First-principles data

PbFCl-type BaBrH was studied in r2SCAN+rVV10, where its net spin moment equals 0.00 μB per atom. A two-dimensional structure of monoclinic GeSSe in P2_1/m, #11 (3L) was studied in PBE+D3(BJ), where its cleavage energy Ecl equals 0.37 J/m2. Within rev-vdW-DF2, ice XI (H2O) is found to have a calculated band gap of 5.29 eV. In experiments on H2O (ice, P63/mmc), the optical gap is 7.4 eV (ultraviolet absorption edge). double perovskite Ba2LiO6Os was studied in r2SCAN, where its transparency bandwidth above the lowest plasmon energy equals 1.20 eV, its energy width of the hyperbolic regime equals 0.00 eV, its chroma equals 7, its CIE 1976 lightness (L*) equals 58, its colour coordinate a* equals 0.00 and its CIE b* equals -7.